DFT results

According to r2SCAN, Ni2Th4C5 (space group Pmmm, no. 47) has a conventional cell volume of 174.7 Å³ and a number of atoms in the cell of 11.

According to r²SCAN+rVV10, La2PBr2 (space group R-3m, no. 166) has a conventional cell volume (hexagonal axes, Z = 3) of 470.6 Å³ and a volume per atom of 31.37 Å³.

According to r2SCAN, V8Fe13Mg2O32 (space group C2/m, no. 12) has a conventional cell volume of 1164 Å³ and a number of formula units Z of 2.

At the r2SCAN level, PZO (space group R-3c, no. 167) shows a conventional cell volume (hexagonal axes, 30 atoms) of 424.8 Å³.

According to PBEsol, Zr5HfN6 (space group P63/mcm, no. 193) has a conventional cell volume of 281.8 Å³ and a number of atoms in the cell of 24.

According to PBEsol, HfSi3O8 (space group Immm) has a conventional cell volume (Z = 2) of 216.9 Å³.

At the GFN1-xTB (tight binding) level, ordered Ge0.25Si0.75 (space group P-3m1, no. 164) shows a conventional cell volume of 180.5 Å³, a number of atoms in the cell of 8 and a volume per atom of 22.56 Å³.

According to PBE, ZrFeAs (space group Pnma) has a conventional cell volume (12 atoms) of 183.8 Å³.

According to MACE-MPA-0 (machine-learned potential), PNO (space group P32, no. 145) has a conventional cell volume (Z = 3) of 106.6 Å³.

At the PBEsol level, Zn2AgAu3 (space group P4/mmm, no. 123) shows a conventional cell volume (Z = 1) of 94.88 Å³ and a volume per atom of 15.81 Å³.

At the SevenNet-l3i5 (machine-learned potential) level, ZnMgSi2O6 (space group R3, no. 146) shows a conventional cell volume (hexagonal axes) of 275.6 Å³ and a number of formula units Z of 3.

At the PBE level, MnBC (space group P-6m2) shows a conventional cell volume (Z = 1) of 24.69 Å³.